When CaMg5Se6 in C2/m is calculated with hybrid DFT (HSE06), the shortest center-to-vertex distance in the Se coordination polyhedron is 2.658 angstrom and the largest Se–ligand distance in the first coordination shell is 2.882 angstrom.